Simulation summary

Pd<sub>7</sub>Ge (space group Fm-3m, No. 225) ((001) biaxial strain, ε = +1.2%) was studied in GFN1-xTB (tight binding), where its energy relative to the unstrained cell equals 0.167 meV/atom and its mean in-plane stress, positive in tension equals 0.435 GPa.
Within r2SCAN with HSE06 band edges, O-site N (N<sub>O</sub>) in CsSm(CO<sub>3</sub>)<sub>2</sub> (space group C2/c, No. 15) (Wyckoff site 8f, x = 0.09, y = 0.38, z = 0.1, optimal growth conditions for forming this defect) is found to have a formation energy with Fermi level at valence band top (charge 0) of 2.82 eV and a formation energy with Fermi level at valence band top (charge -1) of 5.55 eV.
Within HSE06, RbInO<sub>2</sub> (space group C2/c, No. 15) is found to have a computed least direct gap of 3.37 eV.
Ta<sub>3</sub>VW (space group C2/m, No. 12) was studied in r2SCAN, where its plasma frequency equals 3.60 eV, its rms Fermi velocity equals 3.25 ×10⁵ m/s, its resistivity times mean free path equals 13.7 ×10⁻¹⁶ Ω m², its lowest plasma frequency equals 3.36 eV, its highest plasma frequency equals 4.00 eV and its resistivity times mean free path along best axis equals 11.3 ×10⁻¹⁶ Ω m².
F on O's site next to Y on Hf's site in HfSiO4 (space group I41/amd) was studied in r2SCAN, where its binding energy (positive if they attract) (F_O(+1) + Y_Hf(-1) → F_O–Y_Hf(0)) equals 0.62 eV.
Within HSE06+SOC, holes in ZrOS (space group P213) is found to have a Seebeck coefficient at 900 K (doping 1e+18 per cm³) of 725 μV/K, a Seebeck coefficient at 900 K (doping 1e+19 per cm³) of 527 μV/K, a Seebeck coefficient at 900 K (doping 1e+20 per cm³) of 333 μV/K and a Seebeck coefficient at 900 K (doping 1e+21 per cm³) of 158 μV/K.
Sr<sub>3</sub>CaMn<sub>2</sub>O<sub>5</sub>S<sub>2</sub> (space group I-4m2, No. 119) was studied in r2SCAN shifted to the HSE06 gap, where its refractive index at long wavelengths equals 2.07, its electronic permittivity equals 4.30, its refractive index at 589 nm equals 2.14, its birefringence at long wavelengths equals 0.004, its birefringence at 589 nm equals 0.008 and its Abbe number equals 21.
C<sub>14</sub>H<sub>16</sub>N<sub>2</sub>O (space group P-1, No. 2) was studied in r2SCAN+rVV10, where its energy above hull equals 152 meV/atom, its cohesive energy equals 4.89 eV/atom and its density equals 1.34 g/cm³.
Lu2NiSn6 (space group Cmmm) was studied in r2SCAN, where its states at Fermi level with spin-orbit coupling equals 0.32 per eV per atom.
Within r2SCAN, Ta4NiP (space group P4/mcc) is found to have a quadrupole coupling size (Ni) of 16.4 MHz, a highest NQR line (Ni) of 8.20 MHz, a field gradient Vzz (P) of 7.15 ×10²¹ V/m² and a field gradient's asymmetry (P) of 0.00.
InZn<sub>3</sub>GaSe<sub>6</sub> (space group R3m, No. 160) was studied in LDA, where its volume equals 23.0 Å³/atom.
MnCo<sub>2</sub>Ni<sub>5</sub> (space group Fmm2, No. 42) was studied in r2SCAN (remark: metallic, and in good metals electrons carry most of the heat), where its bulk over shear modulus equals 2.40, its longitudinal sound speed equals 5.93 km/s, its transverse sound speed equals 3.07 km/s, its mean sound speed equals 3.43 km/s, its Debye temperature equals 460 K and its minimum lattice thermal conductivity equals 1.4 W/(m K).